lithium tantalum oxide Li5TaO5 (space group C2/m, monoclinic), temperature: 300, mass of: Li, mass: 1.0 / Boltzmann equation in r2SCAN, with Li's mass set to 1 / relative coherence contribution to the lattice thermal conductivity at 300 K (BTE, r2SCAN, one element's mass changed): 3.93 % / four-phonon scattering fraction for heat-carrying modes at 300 K from the Boltzmann transport equation with r2SCAN and an altered atomic mass for one element: 15.2 % / Λ50 at 300 K (phonon BTE, r2SCAN, mass of one element changed): 48.7 nm / κph,a (300 K, r2SCAN BTE, modified mass for one atomic species): 7.09 W m-1 K-1 / b-axis lattice thermal conductivity at 300 K (BTE, r2SCAN) with the atomic mass of one element changed: 16.80 W m-1 K-1 / phonon thermal conductivity in the c direction at 300 K from the BTE with r2SCAN force constants and one element assigned a different mass: 7.46 W m-1 K-1